formula	space group	method	result
Cu6GaAl	P-6m2	r2SCAN meta-GGA	energy above hull (E_hull) 4 meV atom⁻¹; atomization energy per atom 3.87 eV/atom; electronic density of states at the Fermi level N(E_F) 0.31 per eV per atom; γ_bare 5.76 mJ/(mol K²); D_calc 8.20 g/cm3
intermetallic NiPt7Cu4	P-3m1	r2SCAN meta-GGA	energy above hull (E_hull) 23 meV atom⁻¹; atomization energy per atom 5.14 eV/atom; electronic density of states at the Fermi level N(E_F) 0.60 per eV per atom; γ_bare 17.0 mJ/(mol K²); D_calc 16.73 g/cm3; E_form (SOC) -0.131 eV/atom
intermetallic Y6CrBi2	P-62m	r2SCAN+rVV10	energy above hull (E_hull) 0.0 meV atom⁻¹; atomization energy per atom 4.41 eV/atom; electronic density of states at the Fermi level N(E_F) 0.51 per eV per atom; γ_bare 10.80 mJ/(mol K²); D_calc 6.39 g/cm3; E_form (SOC) -0.518 eV/atom
Ba3AgGa4	Pmmn	r2SCAN meta-GGA	energy above hull (E_hull) 80 meV atom⁻¹; atomization energy per atom 2.96 eV/atom; electronic density of states at the Fermi level N(E_F) 0.33 per eV per atom; γ_bare 6.16 mJ/(mol K²); D_calc 5.46 g/cm3
Co21Ge2B6	Fm-3m	r2SCAN meta-GGA	energy above hull (E_hull) 27 meV atom⁻¹; atomization energy per atom 5.08 eV/atom; electronic density of states at the Fermi level N(E_F) 0.78 per eV per atom; γ_bare 53.4 mJ/(mol K²); D_calc 8.59 g/cm3
Ti4ZnC2Sb	P-6m2	r2SCAN meta-GGA	energy above hull (E_hull) 74 meV atom⁻¹; atomization energy per atom 5.43 eV/atom; electronic density of states at the Fermi level N(E_F) 0.47 per eV per atom; γ_bare 8.96 mJ/(mol K²); D_calc 5.84 g/cm3; E_form (SOC) -0.680 eV/atom
intermetallic Fe3Al8	C2/c	r2SCAN meta-GGA	energy above hull (E_hull) 10 meV atom⁻¹; atomization energy per atom 4.11 eV/atom; electronic density of states at the Fermi level N(E_F) 0.25 per eV per atom; γ_bare 6.4 mJ/(mol K²); D_calc 4.27 g/cm3
TiV2C2	Immm	r2SCAN meta-GGA	energy above hull (E_hull) 13 meV atom⁻¹; atomization energy per atom 6.58 eV/atom; electronic density of states at the Fermi level N(E_F) 0.36 per eV per atom; γ_bare 4.25 mJ/(mol K²); D_calc 5.22 g/cm3
hafnium nickel arsenide HfNi2As	P63/mmc	r2SCAN meta-GGA	energy above hull (E_hull) 62 meV atom⁻¹; atomization energy per atom 5.26 eV/atom; electronic density of states at the Fermi level N(E_F) 0.68 per eV per atom; γ_bare 6.40 mJ/(mol K²); D_calc 11 g/cm3; E_form (SOC) -0.628 eV/atom
RhCu2Au	I4/mmm	r2SCAN meta-GGA	energy above hull (E_hull) 74 meV atom⁻¹; atomization energy per atom 4.12 eV/atom; electronic density of states at the Fermi level N(E_F) 0.74 per eV per atom; γ_bare 7.00 mJ/(mol K²); D_calc 13.05 g/cm3; E_form (SOC) 0.024 eV/atom
Fe2Pd6Ge	Fmmm	r2SCAN meta-GGA	energy above hull (E_hull) 40 meV atom⁻¹; atomization energy per atom 4.44 eV/atom; electronic density of states at the Fermi level N(E_F) 0.46 per eV per atom; γ_bare 9.72 mJ/(mol K²); D_calc 10.5 g/cm3
La4As3S	Cmmm	r2SCAN+rVV10	energy above hull (E_hull) 3 meV atom⁻¹; atomization energy per atom 5.67 eV/atom; electronic density of states at the Fermi level N(E_F) 0.25 per eV per atom; γ_bare 4.80 mJ/(mol K²); D_calc 5.94 g/cm3